{"compound": "NiCa2AsO6", "space_group": "#11", "method": "r2SCAN+U", "net magnetization [μB per atom]": 0.00}
{"compound": "CuSb", "space_group": "Cmcm", "method": "r2SCAN", "unscreened Drude plasma energy [eV]": 6.30, "minimum principal-axis bare plasma energy ħω_p,min [eV]": 3.11, "first (lowest) plasmon energy [eV]": 15.06, "LSPR quality factor −ε′/ε″ (λ = 633 nm)": 0.84, "percentage of solar radiation absorbed by an opaque slab [%]": 36}
{"compound": "Ca2PdSi", "space_group": "R3m", "method": "r2SCAN+rVV10", "CIELAB lightness L*": 76, "redness (a*)": 9, "color parameter b*": 15, "C*_ab": 17}
{"compound": "Bi2NbTi5", "space_group": "#139", "method": "r2SCAN", "mean Bader atomic volume of titanium [Å³]": 14.3, "mean Bader atomic volume of niobium [Å³]": 23.4, "mean Bader atomic volume of bismuth [Å³]": 28.1}
{"compound": "GaRu4Nb3", "space_group": "#166", "method": "r2SCAN", "electric field gradient V_zz at Ga [×10²¹ V/m²]": -0.43, "EFG asymmetry (Ga)": 0.00, "abs(C_Q) for Ga [MHz]": 1.79, "highest ν_NQR(Ga) [MHz]": 0.897}
{"compound": "RhFeSrGe2", "space_group": "#119", "method": "r2SCAN", "average Sr Bader charge [e]": 1.38, "average Fe Bader charge [e]": 0.29, "average Rh Bader charge [e]": -0.74, "average Ge Bader charge [e]": -0.47}
{"compound": "MgGeAs2", "space_group": "I-42d", "method": "vdW-DF-cx", "theoretical band-gap energy [eV]": 0.71}
{"compound": "glassy (Ti0.61Zr0.39)O2", "method": "r2SCAN+rVV10", "remark": "a learned potential made the glass", "minimum thermal conductivity κ_min at 300 K from the Cahill model [W/(m K)]": 1.1, "high-temperature minimum thermal conductivity (Cahill model) [W/(m K)]": 1.4, "longitudinal wave velocity [km s⁻¹]": 6.27, "transverse sound speed c_T [km s⁻¹]": 3.14}
{"compound": "Ag4Al", "space_group": "P213", "method": "r2SCAN", "optical dielectric constant (real part, 633 nm)": -15, "imaginary relative permittivity (2nk) at 633 nm": 23}
{"compound": "rutile SnO2", "system": "F–F complex (F(O)–F(O))", "method": "HSE06", "association energy (positive = bound) for F(O)^{•} + F(O)^{•} ⇌ (F(O)-F(O))^{••} [eV]": -0.24}
{"compound": "TiP", "space_group": "#187", "method": "MACE-MPA-0 (machine-learned potential)", "minimum optical phonon frequency ω_min at the Γ point (imaginary modes negative) [cm^-1]": 233.8}
{"compound": "HgSrKSb", "space_group": "#215", "method": "r2SCAN", "ΔH_f [eV/atom]": -0.79}